Computed values

Ba₂FeSnO₆ [I4/mmm, no. 139] by r²SCAN -> density 6.77 g/cm3, decomposition energy (negative if stable) 64 meV/atom, cohesive energy 5.20 eV/atom
TiZrC2 [I41/amd], on the lattice of HfZrC2 by PW91 -> N(E) within ~0.2 eV of E_F 0.157 states/eV per atom